compound & functional & remark & defect formation energy [eV] \\
\hline
threefold vacancy beside two Sc in HfO2 at Δμ(O) = −2.8 eV & r2SCAN (Freysoldt) & Fermi level 2 eV below the conduction edge & 1.47 \\